lead bismuth sulfide PbBi<sub>2</sub>S<sub>4</sub> in Pnma by r2SCAN meta-GGA → cell volume 730.8 Å³, number of formula units Z 4
plutonium ruthenium boride PuRu<sub>3</sub>B<sub>2</sub> in P6/mmm by r2SCAN meta-GGA → cell volume 78.36 Å³, number of atoms in the cell 6
calcium titanium oxide CaTi<sub>2</sub>O<sub>5</sub> in P2<sub>1</sub> by HSE06 hybrid DFT → cell volume 358.7 Å³, number of formula units Z 4
Mg<sub>5</sub>Ag intermetallic in R32 by MS0 → cell volume (hexagonal axes) 370.3 Å³, number of atoms in the cell 18, volume per atom 20.57 Å³
Ta<sub>2</sub>InAl intermetallic in I-4m2 by WC → cell volume 142.9 Å³, number of formula units Z 2
In<sub>2</sub>SbAs in P3m1 by GGA-PBE → cell volume 130.8 Å³, number of formula units Z 1
SrCO3 in R3m by r²SCAN+rVV10 → cell volume (hexagonal axes) 187.1 Å³, number of formula units Z 3
Sn2Ge3Si3 in P3m1 by DFT-LDA → cell volume 190.4 Å³, number of formula units Z 1
nickel antimonide Ni<sub>7</sub>Sb in Fm-3m by GGA-PBEsol → cell volume 365.8 Å³, number of atoms in the cell 32
manganese palladium germanide Mn<sub>5</sub>Pd<sub>13</sub>Ge<sub>2</sub> in Amm2 by GGA-PBE → cell volume 602.8 Å³, number of atoms in the cell 40
Cd<sub>8</sub>Zn<sub>4</sub>SeS<sub>7</sub>Te<sub>4</sub> in P1 by PET-MAD-S 1.6 (machine-learned potential) → cell volume 636.8 Å³, number of formula units Z 1
zirconium tungsten nitride ZrW<sub>2</sub>N<sub>3</sub> in I4/mmm by GGA-PBE → cell volume 129.9 Å³, number of formula units Z 2
LuP3O9 in #9 by r2SCAN meta-GGA → cell volume (Z = 4) 744.6 Å³
Mg2LuWO6 in R3 by vdW-DF-cx → cell volume (hexagonal axes, 30 atoms) 343.0 Å³
LaSbS<sub>2</sub>Br<sub>2</sub> in P2<sub>1</sub>/c by AM05 → cell volume 1381 Å³, number of atoms in the cell 48, volume per atom 28.77 Å³
tungsten gallium aluminum germanide W<sub>3</sub>GaAl<sub>3</sub>Ge<sub>2</sub> in C2 by r2SCAN meta-GGA → cell volume (Z = 2) 269.3 Å³, volume per atom 14.96 Å³
Rb<sub>2</sub>TaPo<sub>3</sub>O<sub>12</sub> in R-3m by r2SCAN meta-GGA → cell volume (hexagonal axes, 54 atoms) 923.4 Å³, volume per atom 17.10 Å³
Zr<sub>8</sub>V<sub>15</sub>O<sub>52</sub>(AsO<sub>4</sub>) in R3 by r2SCAN meta-GGA → cell volume (hexagonal axes, 240 atoms) 4195 Å³, volume per atom 17.48 Å³
Ge3Si2C in P3m1 by PET-OMAD-S (machine-learned potential) → cell volume 108.3 Å³, number of atoms in the cell 6
lithium strontium phosphide LiSrP in P-6m2 by GGA-PBEsol → cell volume 65.40 Å³, number of formula units Z 1, volume per atom 21.80 Å³
RhCu<sub>5</sub> intermetallic in C2/m by r2SCAN meta-GGA → cell volume 143.6 Å³, number of atoms in the cell 12
cadmium molybdenum telluride CdMoTe<sub>2</sub> in Pm by r²SCAN+rVV10 → cell volume (24 atoms) 748.6 Å³
TaGeNi<sub>12</sub>Ga<sub>2</sub> in I4/mmm by GGA-PBEsol → cell volume 358.7 Å³, number of formula units Z 2
palladium silver selenide PdAg<sub>2</sub>Se in Cmcm by r²SCAN+rVV10 → cell volume 289.3 Å³, number of atoms in the cell 16